DFT results

Rh5NbZr6 (C2/m, No. 12), Mn atom occupying a Zr lattice site (next to 2 Nb and 6 Rh), substituted fraction x = 1/12 by HSE06 hybrid DFT -> D(E) averaged from about 0.4 eV below to about 0.4 eV above EF 0.492 states/eV per atom, spin polarization near EF 11.95 %, net magnetic moment of the simulation cell (spin only) 5.179 μ_B, largest single-site spin moment (m_max) 4.414 μ_B